[r²SCAN] Cr1 Si4 W1 (C2/m, no. 12): energy above the ground-state hull = 27 meV per atom, cohesive energy = 5.28 eV/atom, total DOS at the Fermi energy = 0.08 per eV per atom, γ_bare = 1.08 mJ/(mol K²), crystallographic density D_x = 7.66 g cm⁻³, heat of formation with spin-orbit effects included = -0.251 eV/atom
[r²SCAN] Fe2IrSi (F-43m): energy above the ground-state hull = 29 meV per atom, cohesive energy = 5.65 eV/atom, total DOS at the Fermi energy = 0.41 per eV per atom, γ_bare = 3.84 mJ/(mol K²), crystallographic density D_x = 11.31 g cm⁻³, heat of formation with spin-orbit effects included = -0.363 eV/atom
[PET-MAD, by thermodynamic integration] Bi1 Pd2 Sc5 (I4/mcm, no. 140): uMLIP-predicted melting point = 1207 K, ΔH_fus (uMLIP) = 90.4 kJ/mol, ΔV/V on melting (uMLIP) = 2.1 %
[r2SCAN+rVV10] Ba1 F8 O2 V2 (P-1, no. 2): constant-volume heat capacity (Cv, 50 K) = 57 J/(mol K), constant-volume heat capacity (Cv, 100 K) = 130 J/(mol K), constant-volume heat capacity (Cv, 200 K) = 214 J/(mol K), constant-volume heat capacity (Cv, 298 K) = 256 J/(mol K), constant-volume heat capacity (Cv, 600 K) = 302 J/(mol K), constant-volume heat capacity (Cv, 1000 K) = 315 J/(mol K)
[r²SCAN] Ir5 Mo4 Nb1 (P4/mmm, no. 123): energy above the ground-state hull = 41 meV per atom, cohesive energy = 6.83 eV/atom, total DOS at the Fermi energy = 0.55 per eV per atom, γ_bare = 13.0 mJ/(mol K²), crystallographic density D_x = 15.96 g cm⁻³, heat of formation with spin-orbit effects included = -0.372 eV/atom
[r2SCAN+rVV10] Y5GaTe5 (C2/m): energy above the ground-state hull = 36 meV per atom, cohesive energy = 4.89 eV/atom, total DOS at the Fermi energy = 0.11 per eV per atom, γ_bare = 2.9 mJ/(mol K²), crystallographic density D_x = 5.62 g cm⁻³, heat of formation with spin-orbit effects included = -1.497 eV/atom
[r²SCAN] Ca3 Mn1 Sc3 Se8 (R-3m, no. 166): energy above the ground-state hull = 60 meV per atom, cohesive energy = 4.70 eV/atom, total DOS at the Fermi energy = 0.24 per eV per atom, γ_bare = 8.5 mJ/(mol K²), crystallographic density D_x = 4.35 g cm⁻³
[r2SCAN+rVV10] Mo2 S2 Se2 Te2 W1 (P3m1, no. 156): energy above the ground-state hull = 70 meV per atom, cohesive energy = 4.70 eV/atom, total DOS at the Fermi energy = 0.04 per eV per atom, γ_bare = 0.72 mJ/(mol K²), crystallographic density D_x = 7.19 g cm⁻³, heat of formation with spin-orbit effects included = -0.577 eV/atom
[r2SCAN, harmonic] As2 Be2 Mn1 (P-3m1, no. 164): r2SCAN first phonon gap ω_top/ω_bottom (no gap = 1) = 1.59, zero-point energy (ZPE) calculated with r2SCAN = 46.3 meV per atom, S_vib(298 K, r2SCAN) = 136.5 J/(mol K)
[PBEsol+DMFT] S5 Sn1 Te1 V2 (P3m1, no. 156): Sommerfeld constant = 41.805 mJ/(mol K²)
[r2SCAN+rVV10] Ba3LaBiS6 (R-3c): vibrational entropy S_vib at T = 50 K = 58 J/(mol K), vibrational entropy S_vib at T = 100 K = 162 J/(mol K), vibrational entropy S_vib at T = 200 K = 317 J/(mol K), vibrational entropy S_vib at T = 298 K = 419 J/(mol K), vibrational entropy S_vib at T = 600 K = 606 J/(mol K), vibrational entropy S_vib at T = 1000 K = 745 J/(mol K)
[r²SCAN] Mg1 Mn1 Sb1 (P4/nmm, no. 129): energy above the ground-state hull = 34 meV per atom, cohesive energy = 2.81 eV/atom, total DOS at the Fermi energy = 0.34 per eV per atom, γ_bare = 2.40 mJ/(mol K²), crystallographic density D_x = 5.34 g cm⁻³, heat of formation with spin-orbit effects included = -0.311 eV/atom